Calculated properties

crystal  space group  system  functional  γ_surf [J m⁻²]
Cd4BeTe5  I-4  (132) surface  DFT-r2SCAN  0.3